compound, space group, method, result
UO2(H2AsO4)2·H2O, C2/c, r²SCAN+rVV10, principal EFG component Vzz at the U site 108 ×10²¹ V/m²; ηQ(U) 0.02; principal EFG component Vzz at the As site -4.08 ×10²¹ V/m²; ηQ(As) 0.61; magnitude of the As quadrupole coupling constant 30.7 MHz; maximum arsenic nuclear quadrupole resonance (NQR) frequency 16.2 MHz
orthorhombic AgAu3Si, Amm2, DFT (r2SCAN), principal EFG component Vzz at the Si site 2.45 ×10²¹ V/m²; ηQ(Si) 0.83
cubic Co3Sn7, Im-3m, DFT (r2SCAN), principal EFG component Vzz at the Co site -0.56 ×10²¹ V/m²; ηQ(Co) 0.00; magnitude of the Co quadrupole coupling constant 5.70 MHz; maximum cobalt nuclear quadrupole resonance (NQR) frequency 1.22 MHz
monoclinic LiHgGaCl4, C2/m, r²SCAN+rVV10, principal EFG component Vzz at the Li site -0.025 ×10²¹ V/m²; magnitude of the Li quadrupole coupling constant 0.024 MHz; maximum lithium nuclear quadrupole resonance (NQR) frequency 0.012 MHz; principal EFG component Vzz at the Ga site 0.84 ×10²¹ V/m²; ηQ(Ga) 0.88
Ta3NbGa2B2, P3m1, DFT (r2SCAN), principal EFG component Vzz at the Nb site 3.81 ×10²¹ V/m²; ηQ(Nb) 0.00; magnitude of the Nb quadrupole coupling constant 29.5 MHz; maximum niobium nuclear quadrupole resonance (NQR) frequency 4.91 MHz
orthorhombic Cs2CaHgSb2, Ibam, r²SCAN+rVV10, principal EFG component Vzz at the Cs site -4.47 ×10²¹ V/m²; ηQ(Cs) 0.33; magnitude of the Cs quadrupole coupling constant 0.371 MHz; maximum cesium nuclear quadrupole resonance (NQR) frequency 0.079 MHz; principal EFG component Vzz at the Ca site 1.92 ×10²¹ V/m²; ηQ(Ca) 0.80
rhombohedral Fr2KGa3F12, R-3m, DFT (r2SCAN), principal EFG component Vzz at the Ga site -9.29 ×10²¹ V/m²; ηQ(Ga) 0.02; magnitude of the Ga quadrupole coupling constant 38.4 MHz; maximum gallium nuclear quadrupole resonance (NQR) frequency 19.2 MHz
rhombohedral BiTiS2, R-3m, DFT (r2SCAN), principal EFG component Vzz at the Bi site 67.5 ×10²¹ V/m²; ηQ(Bi) 0.00; magnitude of the Bi quadrupole coupling constant 688 MHz; maximum bismuth nuclear quadrupole resonance (NQR) frequency 115 MHz; principal EFG component Vzz at the Ti site -2.82 ×10²¹ V/m²; ηQ(Ti) 0.00
monoclinic Sr2NbVO6, C2/m, r²SCAN+U, principal EFG component Vzz at the Sr site -2.54 ×10²¹ V/m²; ηQ(Sr) 0.18; magnitude of the Sr quadrupole coupling constant 18.7 MHz; maximum strontium nuclear quadrupole resonance (NQR) frequency 3.11 MHz
orthorhombic strontium cobaltite (SrCoO3), Pna2_1, r²SCAN+U, principal EFG component Vzz at the Sr site 5.49 ×10²¹ V/m²; ηQ(Sr) 0.42; magnitude of the Sr quadrupole coupling constant 40.5 MHz; maximum strontium nuclear quadrupole resonance (NQR) frequency 6.66 MHz; principal EFG component Vzz at the Co site -14.9 ×10²¹ V/m²; ηQ(Co) 0.35
orthorhombic CaGaP, Pnma, DFT (r2SCAN), principal EFG component Vzz at the Ca site 1.66 ×10²¹ V/m²; ηQ(Ca) 0.16; magnitude of the Ca quadrupole coupling constant 1.64 MHz; maximum calcium nuclear quadrupole resonance (NQR) frequency 0.350 MHz; principal EFG component Vzz at the Ga site 7.03 ×10²¹ V/m²; ηQ(Ga) 0.52
triclinic Au4In2Ge, P-1, DFT (r2SCAN), principal EFG component Vzz at the Ge site 2.59 ×10²¹ V/m²; ηQ(Ge) 0.48; magnitude of the Ge quadrupole coupling constant 12.3 MHz; maximum germanium nuclear quadrupole resonance (NQR) frequency 2.01 MHz
Sr2PbF8, Cm, DFT (r2SCAN), principal EFG component Vzz at the Sr site -6.85 ×10²¹ V/m²; ηQ(Sr) 0.36; magnitude of the Sr quadrupole coupling constant 50.5 MHz; maximum strontium nuclear quadrupole resonance (NQR) frequency 8.32 MHz; principal EFG component Vzz at the Pb site 23.5 ×10²¹ V/m²; ηQ(Pb) 0.17
monoclinic TlBa2PuO6, C2/m, r²SCAN+U, principal EFG component Vzz at the Tl site -9.03 ×10²¹ V/m²; ηQ(Tl) 0.49; principal EFG component Vzz at the Ba site -9.23 ×10²¹ V/m²; ηQ(Ba) 0.89; magnitude of the Ba quadrupole coupling constant 52.7 MHz; maximum barium nuclear quadrupole resonance (NQR) frequency 29.6 MHz
orthorhombic BaLaCoO4, P2_12_12_1, r²SCAN+U, principal EFG component Vzz at the Ba site 10.4 ×10²¹ V/m²; ηQ(Ba) 0.74; magnitude of the Ba quadrupole coupling constant 59.2 MHz; maximum barium nuclear quadrupole resonance (NQR) frequency 32.2 MHz; principal EFG component Vzz at the La site 7.41 ×10²¹ V/m²; ηQ(La) 0.60
orthorhombic EuAg, Pnma, DFT (r2SCAN), principal EFG component Vzz at the Eu site 5.69 ×10²¹ V/m²; ηQ(Eu) 0.62; magnitude of the Eu quadrupole coupling constant 124 MHz; maximum europium nuclear quadrupole resonance (NQR) frequency 35.0 MHz; principal EFG component Vzz at the Ag site 4.90 ×10²¹ V/m²; ηQ(Ag) 0.93
rhombohedral BaPtZn2, R-3m, DFT (r2SCAN), principal EFG component Vzz at the Ba site -12.6 ×10²¹ V/m²; ηQ(Ba) 0.00; magnitude of the Ba quadrupole coupling constant 72.0 MHz; maximum barium nuclear quadrupole resonance (NQR) frequency 36.0 MHz; principal EFG component Vzz at the Zn site 10.1 ×10²¹ V/m²; ηQ(Zn) 0.00
tetragonal Sc2MnGa5, I4/mmm, DFT (r2SCAN), principal EFG component Vzz at the Sc site 0.55 ×10²¹ V/m²; ηQ(Sc) 0.59; magnitude of the Sc quadrupole coupling constant 2.93 MHz; maximum scandium nuclear quadrupole resonance (NQR) frequency 0.605 MHz; principal EFG component Vzz at the Mn site 1.42 ×10²¹ V/m²; ηQ(Mn) 0.10
orthorhombic Zr3Cr2Ga6, Pmmn, DFT (r2SCAN), principal EFG component Vzz at the Cr site 3.14 ×10²¹ V/m²; ηQ(Cr) 0.24; magnitude of the Cr quadrupole coupling constant 11.4 MHz; maximum chromium nuclear quadrupole resonance (NQR) frequency 5.74 MHz
tetragonal AgSbF4, I4_1md, DFT (r2SCAN), principal EFG component Vzz at the Ag site 8.51 ×10²¹ V/m²; ηQ(Ag) 0.69; principal EFG component Vzz at the Sb site -32.6 ×10²¹ V/m²; ηQ(Sb) 0.46; magnitude of the Sb quadrupole coupling constant 428 MHz; maximum antimony nuclear quadrupole resonance (NQR) frequency 124 MHz
orthorhombic NaLiTl2Te2, Ibam, r²SCAN+rVV10, principal EFG component Vzz at the Na site -0.31 ×10²¹ V/m²; ηQ(Na) 0.40; magnitude of the Na quadrupole coupling constant 0.771 MHz; maximum sodium nuclear quadrupole resonance (NQR) frequency 0.396 MHz; principal EFG component Vzz at the Li site -0.017 ×10²¹ V/m²; ηQ(Li) 0.99
cubic Tl4Mg3MnF12, Im-3m, r²SCAN+U, principal EFG component Vzz at the Mn site 0.00 ×10²¹ V/m²
C15 NbCo2, Fd-3m, DFT (r2SCAN), principal EFG component Vzz at the Nb site 0.00 ×10²¹ V/m²; principal EFG component Vzz at the Co site -3.80 ×10²¹ V/m²; ηQ(Co) 0.00; magnitude of the Co quadrupole coupling constant 38.6 MHz; maximum cobalt nuclear quadrupole resonance (NQR) frequency 8.27 MHz
La3RuGe2, Pnma, DFT (r2SCAN), principal EFG component Vzz at the Ru site 17.4 ×10²¹ V/m²; ηQ(Ru) 0.29; magnitude of the Ru quadrupole coupling constant 193 MHz; maximum ruthenium nuclear quadrupole resonance (NQR) frequency 57.0 MHz